CeY2S3 (cerium yttrium sulfide) (Immm) by r²SCAN => energy above the convex hull 14 meV per atom, E_coh 5.80 eV per atom, DOS at EF 0.61 per eV per atom, Sommerfeld parameter γ from the bare DOS at EF 8.64 mJ/(mol K²), density 5.18 g/cm³
ScNiIn2 intermetallic (Cmcm) by r²SCAN => energy above the convex hull 14 meV per atom, E_coh 3.82 eV per atom, DOS at EF 0.41 per eV per atom, Sommerfeld parameter γ from the bare DOS at EF 3.88 mJ/(mol K²), density 7.29 g/cm³
Ta8Nb2Pd intermetallic (C2/m) by r²SCAN => energy above the convex hull 12 meV per atom, E_coh 7.40 eV per atom, DOS at EF 0.84 per eV per atom, Sommerfeld parameter γ from the bare DOS at EF 21.9 mJ/(mol K²), density 14.84 g/cm³, formation energy per atom including spin-orbit coupling -0.074 eV per atom
ilmenite-type MgGeO3 by r²SCAN, quasi-harmonic to first order, at constant pressure, with the electrons' part, if any => CP (r²SCAN, T = 300 K) 89.0 J/(mol K)